Simulation summary

Compound & Space group & System & Functional & Percentage of magnetic-ion-derived states at the poorer edge of the DMFT gap E_g, reported as 0 if E_g is zero or set by a wide band [%] \\
\hline
Mg2Fe3Ga & P6_3/mmc & double counting: fixed, bands: r2scan, kelvin: 600 & r2SCAN+DMFT at 600 K with a fixed double counting & 0.00 \\